Calculated properties

formula & functional & remark & result \\
\hline
PbTi0.75Sn0.25O3/PbTi0.75Zr0.25O3 heterojunction (substrate: BiScO3(001)) & a dielectric-dependent hybrid + SOC & - & valence-band offset (PbTi0.75Sn0.25O3 minus PbTi0.75Zr0.25O3) -0.0740 eV; computed E_g(PbTi0.75Sn0.25O3) 2.54 eV; computed E_g(PbTi0.75Zr0.25O3) 2.49 eV \\
Al0.3125Ga0.6875P0.8125Sb0.1875/GaAs heterojunction (substrate: GaAs(001)) & HSE06 + SOC & - & valence-band offset (Al0.3125Ga0.6875P0.8125Sb0.1875 minus GaAs) -0.152 eV; computed E_g(Al0.3125Ga0.6875P0.8125Sb0.1875) 1.528 eV; computed E_g(GaAs) 1.304 eV \\
BiLu0.25Sc0.75O3/PbSnO3 heterojunction (substrate: BiLu0.25Sc0.75O3(001)) & a dielectric-dependent hybrid + SOC & - & valence-band offset (BiLu0.25Sc0.75O3 minus PbSnO3) 0.066 eV; computed E_g(BiLu0.25Sc0.75O3) 3.523 eV; computed E_g(PbSnO3) 2.999 eV \\
Ge/MgS heterojunction (substrate: Ge(110)) & HSE06 + SOC & - & valence-band offset (Ge minus MgS) 3.317 eV; computed E_g(Ge) 0.716 eV; computed E_g(MgS) 4.534 eV \\
Pb0.5Ca0.5TiO3/KNbO3 heterojunction (substrate: SrTiO3(001)) & a dielectric-dependent hybrid + SOC & - & valence-band offset (Pb0.5Ca0.5TiO3 minus KNbO3) 1.346 eV; computed E_g(Pb0.5Ca0.5TiO3) 2.259 eV; computed E_g(KNbO3) 2.983 eV \\
β-Ga1.5In0.5O3/β-Al0.25In0.25Ga1.5O3 heterojunction (substrate: β-Ga1.5In0.5O3(001)) & a dielectric-dependent hybrid + SOC & this method failed a lab check: barrier for holes & valence-band offset (β-Ga1.5In0.5O3 minus β-Al0.25In0.25Ga1.5O3) 0.008 eV \\
SrTiO3/SrTi0.5Hf0.5O3 heterojunction (substrate: SrTi0.5Hf0.5O3(001)) & a dielectric-dependent hybrid + SOC & - & valence-band offset (SrTiO3 minus SrTi0.5Hf0.5O3) 0.558 eV; computed E_g(SrTiO3) 3.355 eV; computed E_g(SrTi0.5Hf0.5O3) 4.728 eV \\
BaSn0.75Hf0.25O3/BaZrO3 heterojunction (substrate: BaSnO3(001)) & a dielectric-dependent hybrid + SOC & - & valence-band offset (BaSn0.75Hf0.25O3 minus BaZrO3) -0.129 eV; computed E_g(BaSn0.75Hf0.25O3) 4.58 eV; computed E_g(BaZrO3) 5.26 eV \\